r2SCAN+rVV10 gives SrCaMgAsP (Cmc21) an isochoric heat capacity (50 K) of 31.5 J/(mol K), an isochoric heat capacity (100 K) of 74.0 J/(mol K), an isochoric heat capacity (200 K) of 106.5 J/(mol K), an isochoric heat capacity (298 K) of 116.0 J/(mol K), an isochoric heat capacity (600 K) of 122.5 J/(mol K) and an isochoric heat capacity (1000 K) of 124.0 J/(mol K). r2SCAN gives BaNdInO₄ (P2₁/c) an isochoric heat capacity (50 K) of 37.1 J/(mol K), an isochoric heat capacity (100 K) of 80.5 J/(mol K), an isochoric heat capacity (200 K) of 128.1 J/(mol K), an isochoric heat capacity (298 K) of 149.1 J/(mol K), an isochoric heat capacity (600 K) of 167.3 J/(mol K) and an isochoric heat capacity (1000 K) of 171.5 J/(mol K). r2SCAN predicts that orthorhombic AgSCN (Pnnm) has an isochoric heat capacity (50 K) of 34.0 J/(mol K), an isochoric heat capacity (100 K) of 53.2 J/(mol K), an isochoric heat capacity (200 K) of 70.4 J/(mol K), an isochoric heat capacity (298 K) of 78.8 J/(mol K), an isochoric heat capacity (600 K) of 88.8 J/(mol K) and an isochoric heat capacity (1000 K) of 94.0 J/(mol K). When AgSCN (thiocyanate, C2/c) is measured, the heat capacity is 15 cal/(mol K) (298 K). r2SCAN+rVV10 gives Cs₂Po (Fm3̄m) an isochoric heat capacity (50 K) of 63.0 J/(mol K), an isochoric heat capacity (100 K) of 71.7 J/(mol K), an isochoric heat capacity (200 K) of 74.1 J/(mol K), an isochoric heat capacity (298 K) of 74.4 J/(mol K), an isochoric heat capacity (600 K) of 74.7 J/(mol K) and an isochoric heat capacity (1000 K) of 74.7 J/(mol K). r2SCAN+rVV10 gives Mg5TeSe4 (P3m1) an isochoric heat capacity (50 K) of 76 J/(mol K), an isochoric heat capacity (100 K) of 145 J/(mol K), an isochoric heat capacity (200 K) of 210 J/(mol K), an isochoric heat capacity (298 K) of 230 J/(mol K), an isochoric heat capacity (600 K) of 244 J/(mol K) and an isochoric heat capacity (1000 K) of 248 J/(mol K). r2SCAN gives larnite (Ca₂SiO₄) an isochoric heat capacity (50 K) of 15.4 J/(mol K), an isochoric heat capacity (100 K) of 53.2 J/(mol K), an isochoric heat capacity (200 K) of 101.5 J/(mol K), an isochoric heat capacity (298 K) of 126.7 J/(mol K), an isochoric heat capacity (600 K) of 157.5 J/(mol K) and an isochoric heat capacity (1000 K) of 168.0 J/(mol K). Experimentally, it has a heat capacity of 30.69 cal/(mol K) (larnite, 298 K). r2SCAN gives 14H-SiC an isochoric heat capacity (50 K) of 0.4 J/(mol K), an isochoric heat capacity (100 K) of 4.2 J/(mol K), an isochoric heat capacity (200 K) of 16.0 J/(mol K), an isochoric heat capacity (298 K) of 26.4 J/(mol K), an isochoric heat capacity (600 K) of 41.4 J/(mol K) and an isochoric heat capacity (1000 K) of 46.6 J/(mol K). In the lab, SiC (α (hexagonal), P63mc) shows a heat capacity of 26.9 J/(mol K) (298 K). r2SCAN predicts that Cu₂FeSiS₄ (I4̄2m) has an isochoric heat capacity (50 K) of 44.0 J/(mol K), an isochoric heat capacity (100 K) of 94.4 J/(mol K), an isochoric heat capacity (200 K) of 152.0 J/(mol K), an isochoric heat capacity (298 K) of 174.4 J/(mol K), an isochoric heat capacity (600 K) of 192.8 J/(mol K) and an isochoric heat capacity (1000 K) of 196.8 J/(mol K).